Na2MgCd in P6_3/mmc by GGA-PBE => unit-cell volume 226.8 Å³, number of formula units Z 2
Co7Cu in Fm-3m by HSE => unit cell volume 382.1 Å³, number of atoms in the cell 32, volume per atom 11.94 Å³
LiV2Cl6 in P-31c by r²SCAN => volume of the unit cell (Z = 2) 357.7 Å³
K5Te3 in I4/mcm by GGA-PBE => unit cell volume 1346 Å³, number of atoms in the cell 32
MgZnSSe in P3m1 by GGA-PBEsol => unit cell volume (4 atoms) 90.16 Å³, volume per atom 22.54 Å³
Ni4TaNb4Sb3O24 in Cmm2 by r2SCAN+U => volume of the unit cell 1624 Å³, number of formula units Z 4
TiSi4C5 in I-4 by vdW-DF3-opt1 => unit-cell volume (Z = 2) 219.2 Å³
Ca2NiRhGe2 in P-4m2 by r²SCAN => cell volume (6 atoms) 118.2 Å³
HfNbC in Cm by optB86b-vdW => cell volume V 270.0 Å³, number of atoms in the cell 18
MgAg2Ga2 in C2/m by r²SCAN => cell volume V (10 atoms) 175.8 Å³
Ca2AgInO4 in P4/mmm by GGA-PBE => volume of the conventional unit cell 139.8 Å³, number of atoms in the cell 8
ZrCrCu in P4/nmm by GGA-PBEsol (remark: not the ground state; doubtful) => conventional cell volume 89.45 Å³, number of atoms in the cell 6